formula & symmetry & functional & result \\
\hline
K2AgAuH6 & I4/mmm & r2SCAN & energy above hull 17 meV/atom; cohesive energy 2.37 eV/atom; density 4.51 g/cm³; formation energy with spin-orbit coupling -0.177 eV/atom \\
aluminum trichloride (AlCl3) & No. 12 & HSE06 & calculated band gap 6.58 eV \\